trigonal AuCuSn₂ (space group #164); RPBE; unit cell volume (Z = 3): 267.8 Å³; volume per atom: 22.32 Å³
CsSeS (space group P-1); r²SCAN+rVV10; conventional cell volume: 211.1 Å³; number of atoms in the cell: 6; volume per atom: 35.19 Å³
tetragonal Ag₂CuS₄Si (space group #82); r2SCAN meta-GGA; cell volume (16 atoms): 322.4 Å³
TiRuAl2 (space group F-43m); DFT (PBEsol); conventional cell volume (Z = 4): 226.5 Å³; volume per atom: 14.15 Å³
hexagonal PdSbSr (space group #194); DFT (PBEsol); volume of the conventional unit cell (Z = 2): 158.8 Å³; volume per atom: 26.47 Å³
hexagonal BiPd₂Te₂ (space group #194); r²SCAN+rVV10; unit cell volume: 238.1 Å³; number of formula units Z: 2
trigonal AlAs₃Ga₂ (space group #156); r2SCAN meta-GGA; cell volume (12 atoms): 273.6 Å³; volume per atom: 22.80 Å³
tetragonal BiIn₄Sb₃ (space group #107); DFT-LDA (remark: doubtful: it relaxed to a cell whose proportions differ from the given one's by over 8%); cell volume: 444.6 Å³; number of formula units Z: 2